hybrid DFT (HSE06) run on Na2Ge2S5 (space group Cmcm) finished: optical dielectric constant = 3.98, n = 1.99, birefringence δ = 0.022, sub-gap reflectivity R = 0.110, electronic polarisability = 26.2 Å³ per formula unit
DFT (r2SCAN) run on Zr2Ti3Si4 (space group P21/c) finished: mean Zr Bader volume = 14.8 Å3, mean Ti Bader volume = 10.7 Å3, mean Si Bader volume = 21.1 Å3
DFT (r2SCAN) run on La3ScZn4 (space group P4/mmm) finished: width of the energy range where the principal components of Re ε differ in sign = 0.00 eV, interband ε2 averaged over 800–2500 nm = 43
DFT (r2SCAN) run on LaYNiPd(100) slab (space group Amm2), terminated by YPd over LaNi finished: work function Φ = 3.46 eV
DFT (r2SCAN) run on Zr₂Si (space group I4/mcm) finished: line resistivity at 8 nm linewidth and 300 K (square cross-section, r2SCAN with any spin-orbit coupling correction) = 19.7 uOhm cm, electron Drude lifetime τD at T = 300 K from r2SCAN, with spin–orbit correction if any = 18.9 fs, Ziman resistivity ρe-ph at T = 77 K (r²SCAN plus SOC correction, if any) = 2.44 uOhm cm, unscreened plasma frequency (r2SCAN, spin-orbit corrected where applicable) = 3.55 eV, temperature coefficient of the phonon-limited resistivity at 300 K = 0.380 % per K, resistivity anisotropy ρ_max/ρ_min (r2SCAN, with any spin-orbit correction) = 2.59
DFT (r2SCAN) run on SrCa₃Pd (space group Amm2) finished: interband ε2 at 3 eV = 3.1, interband ε2 at 5 eV = 2.4
rev-vdW-DF2 run on pyrite-type NiSe₂ (space group Pa3̄) finished: lattice parameter a = 5.908 Å [lab value: a = 5.991 Å (penroseite)]
DFT (r2SCAN) run on BaLaPd₂ (space group P2₁/m) finished: interband ε2 at 0.5 eV = 31, interband ε2 at 0.75 eV = 19, interband ε2 at 1 eV = 14, interband ε2 at 1.25 eV = 19, interband ε2 at 1.5 eV = 15, interband ε2 at 2 eV = 13
r2SCAN+rVV10 run on Li2Pb2NpO6 (space group P-3) finished: occupation n_5f per Np atom = 3.6, occupied Np 5f band centre relative to the VBM = -1.61 eV, occupation n_2p per O atom = 4.8, occupied O 2p band centre relative to the VBM = -2.44 eV
DFT (r2SCAN) run on La₄IrZn (space group F4̄3m) finished: atomic volume = 29.3 Å3/atom
r2SCAN+rVV10 and r2SCAN run on YInTe₃ (space group Ama2) finished: dominant Raman mode frequency = 111 1/cm, strongest Raman peak area as % of total spectral area = 32, scattering efficiency per unit path length and solid angle of the strongest Raman peak = 6300 ×10⁻⁹ per cm per sr, sum of the scattering efficiencies of all Raman lines = 20000 ×10⁻⁹ per cm per sr, orientationally averaged clamped-ion permittivity = 7.64
MACE-MPA-0 (machine-learned potential) run on CSi₅ (space group C2/m) (remark: doubtful: it relaxed to a cell whose proportions differ from the given one's by over 8%) finished: atomic volume = 16.5 Å3/atom
r2SCAN+rVV10 run on CsYbSe₂ (space group P6₃/mmc) finished: magnetic moment = 0.00 μ_B/atom
DFT (r2SCAN) run on Y4PtTeS2 (space group P2/m) finished: ρ × λ (worst axis) = 30.1 ×10⁻¹⁶ Ω m²
DFT (r2SCAN) run on LaY₂Mg₃RhIr₂ (space group Amm2) finished: ρ × λ (worst axis) = 24.0 ×10⁻¹⁶ Ω m²
hybrid DFT (HSE06) run on NiVO₄ (space group C2/m) finished: smallest eigenvalue of the electron effective-mass tensor = 0.28 m0, largest principal electron effective mass = 5.6 m0, electron DOS effective mass = 0.82 m0, effective density of states in the conduction band at 300 K = 1.9e+19 cm⁻³, hole eff. mass = 4.0 m0, effective mass of holes mh along the lowest-mass direction = 2.8 m0
DFT (r2SCAN) run on B2 VRu (space group Pm-3m), at 300 K (remark: metallic, and in good metals electrons carry most of the heat; the lattice part leaves out scattering by electrons, so may be too high) finished: κ_lat = 16 W/mK, lattice thermal conductivity without isotope scattering = 17 W/mK, κL at 100 nm grain size = 13 W/mK, phonon thermal diffusivity = 5.6 mm²/s, volumetric specific heat at constant volume = 2.89 MJ/(m³ K), heat-capacity-weighted mean anharmonic linewidth relative to frequency (%) = 1.1
DFT (r2SCAN) run on PaCu₄Si₃ (space group P4/mmm) finished: ρ × λ (worst axis) = 22.2 ×10⁻¹⁶ Ω m²
r2SCAN+rVV10 run on TiSbS₄ (space group P2/m) finished: electric field gradient Vzz at Ti = -1.50 ×10²¹ V/m², asymmetry parameter η of the Ti EFG tensor = 0.22, abs(CQ) for Ti = 8.97 MHz, highest-frequency Ti NQR line = 1.91 MHz, electric field gradient Vzz at Sb = 2.91 ×10²¹ V/m², asymmetry parameter η of the Sb EFG tensor = 0.69
DFT (r2SCAN) run on Be₂Te₃O₈ (space group C2/c) (remark: without LO-TO splitting) finished: ω_max(Γ) = 898 1/cm
DFT (r2SCAN) run on Zr₃SiO₈(101) slab (space group I4̄2m), terminated by O over Zr and O finished: averaged surface energy E_surf = 1.63 J/m², energy of occupied surface states above the valence band maximum = 0.13 eV, surface LUMO depth below the bulk conduction band minimum = 0.32 eV, average isotropic surface stress (positive = tensile) = 2.8 N/m
PET-OMat-S+D3(BJ) (machine-learned potential) run on AgAl3As2Te2 (space group P-4m2), Cu substituting for Ag, 1 in 4 finished: energy of substitution = 0.03 eV
r2SCAN+rVV10 with HSE06 band edges run on P2/c Lu2WO6(001) on F-43m AlSb(110) finished: ΔEv (Lu₂WO₆ relative to AlSb) = -4.12 eV, ΔEc (Lu₂WO₆ relative to AlSb) = -0.93 eV
DFT (r2SCAN) run on L12-ordered CrPt₃ finished: electric field gradient Vzz at Cr = 0.06 ×10²¹ V/m², asymmetry parameter η of the Cr EFG tensor = 0.00, abs(CQ) for Cr = 0.208 MHz, highest-frequency Cr NQR line = 0.104 MHz